DFT results

With vdW-DF-cx, we obtain for ZrTaCu₂ (space group P6̄m2) (remark: doubtful: it includes the strain energy of another functional's geometry) a ΔHf of 0.23 eV per atom.

Calculations on InBN₂ (space group P4̄m2) with PET-OMAD-S (machine-learned potential) yield a ΔHf of -0.10 eV per atom.

Calculations on antifluorite Li2S (space group Fm-3m) (gap: HSE06, wavelength: 589, thickness: 500) with an independent-particle absorption spectrum (r2SCAN, shifted to HSE06's gap) yield an Abbe number Vd of 26.4.

With r²SCAN, we obtain for SrHg₃ (space group P6₃/mmc) a hyperbolic bandwidth of 0.00 eV, a metric chroma (C*) of 9, a L* of 77, a CIELAB red–green component of 5, a yellowness (b*) of -7 and a lowest plasma energy ħω_p over all polarisations of 5.01 eV.

Calculations on Cs2AcBr5 (space group C2/c) with r2SCAN+rVV10 yield a ρ_calc of 4.45 g cm⁻³, a decomposition energy (negative if stable) of 40 meV atom⁻¹ and a cohesive energy (E_coh) of 3.81 eV per atom.

With MACE-MPA-0 (machine-learned potential), we obtain for YTaO₄ (yttrium orthotantalate) (space group P2₁) a lowest optical phonon frequency at Γ (imaginary shown as negative) of 97.88 cm-1.

With PBEsol+DMFT at 600 K with J = 0.93 eV and no U on the anions, we obtain for Ac₂NiTcO₆ (space group P4/mmm) (j: 0.93, double counting: following, kelvin: 600) a spectral weight on magnetic ions normalised to the total at the poorer edge of the DMFT energy gap, assigned 0 if there is no gap or a broad band sets it of 2 %.

With GGA-PBE, we obtain for Mn2Fe3PdNi4 (space group P4mm) (+0.5% uniaxial strain along [110]) a D(E) averaged from about 0.2 eV below to about 0.2 eV above EF of 0.786 states/eV per atom, a spin polarization near EF of -51.74 %, a maximum spin magnetic moment on a single atom of 3.533 μB, an energy relative to the unstrained structure of 0.152 meV atom⁻¹ and a σ (uniaxial, tension positive) of 0.618 GPa.

With GGA-PBEsol, we obtain for the (001) surface of TiGeSi (space group C2/c) (10.9 Å film) a D(E) averaged from about 0.2 eV below to about 0.2 eV above EF of 0.687 states/eV per atom.

Calculations on Hf₄Si₃Ge (space group P2/m) (at the lattice parameters of Ti₄Si₃Ge) with GGA-PBEsol yield a D(E) averaged from about 0.2 eV below to about 0.2 eV above EF of 0.309 states/eV per atom.

With r2SCAN+D4, we obtain for W₂Se₃S (space group P6̄m2) a CBM effective mass of 0.83 mₑ.

Calculations on NiCo₂O₄ (nickel cobalt oxide) (space group P2₁/m) with r2SCAN+U yield a calculated VBM–CBM gap of 0.41 eV.

Calculations on CaAgAl₂ (space group Cmcm) with r²SCAN yield a magnetic moment per atom of 0.00 μB/atom.

Calculations on Pu2C3-type gadolinium sesquicarbide with r²SCAN yield a magnetic moment per atom of 0.00 μB/atom.

Calculations on ZrTi₂Nb (space group Fm3̄m) with GGA-PBE yield a ΔHf of 0.10 eV per atom.

With LAK, we obtain for SiGe (space group Pmma) a cell volume per atom of 22.1 Å3/atom.